DFT results

Task: estimate the DD-r2SCANH result for NdZnAsO (P4/nmm, #129) (remark: 4f levels left out).
Answer: excess of the least direct gap over the band gap by DD-r2SCANH 0.00 eV

Task: estimate the DD-r2SCANH with spin-orbit coupling result for PtGeS (Pca21).
Answer: excess of the least direct gap over the band gap by DD-r2SCANH 0.53 eV

Task: estimate the DD-r2SCANH with spin-orbit coupling result for In6TeO12 (R-3, #148).
Answer: excess of the least direct gap over the band gap by DD-r2SCANH 0.00 eV

Task: estimate the DD-r2SCANH with spin-orbit coupling result for LiTaWO6 (R3).
Answer: excess of the least direct gap over the band gap by DD-r2SCANH 0.02 eV

Task: estimate the DD-r2SCANH with spin-orbit coupling result for Rb2Sn2O3 (R-3m).
Answer: excess of the least direct gap over the band gap by DD-r2SCANH 0.00 eV

Q: What does DD-r2SCANH with spin-orbit coupling give for Ba2AuSb (barium gold antimonide) (Fm-3m, #225)?
A: The excess of the least direct gap over the band gap by DD-r2SCANH is 0.15 eV.

Q: What does DD-r2SCANH with spin-orbit coupling give for hexagonal La2O3 (P-3m1)?
A: The excess of the least direct gap over the band gap by DD-r2SCANH is 0.13 eV.

Q: What does DD-r2SCANH with spin-orbit coupling give for BiHg3Se4I (P63mc)?
A: The excess of the least direct gap over the band gap by DD-r2SCANH is 0.00 eV.

Q: What does DD-r2SCANH with spin-orbit coupling give for GaAlTe2 (R3m)?
A: The excess of the least direct gap over the band gap by DD-r2SCANH is 0.60 eV.

Task: estimate the DD-r2SCANH with spin-orbit coupling result for Zn2InPSe2 (P3m1).
Answer: excess of the least direct gap over the band gap by DD-r2SCANH 0.00 eV

Task: estimate the DD-r2SCANH result for MgTiN2 (Fd-3m).
Answer: excess of the least direct gap over the band gap by DD-r2SCANH 0.00 eV

Q: What does DD-r2SCANH with spin-orbit coupling give for BiScO4 (bismuth scandium oxide) (P-42_1m, #113)?
A: The excess of the least direct gap over the band gap by DD-r2SCANH is 0.00 eV.

Q: What does DD-r2SCANH with spin-orbit coupling give for Sr2La2Sc2O7S (Cmmm, #65)?
A: The excess of the least direct gap over the band gap by DD-r2SCANH is 0.00 eV.

Task: estimate the DD-r2SCANH with spin-orbit coupling result for NaSbSe2 (P2_1/c, #14).
Answer: excess of the least direct gap over the band gap by DD-r2SCANH 0.01 eV

Q: What does DD-r2SCANH with spin-orbit coupling give for CsRbMgGeTe4 (I-4, #82)?
A: The excess of the least direct gap over the band gap by DD-r2SCANH is 0.33 eV.